## H₄SeY₂ [#166], on the lattice of Y2SH4
HSEsol results
lowest optical phonon at the zone centre (negative if imaginary): 126.1 cm⁻¹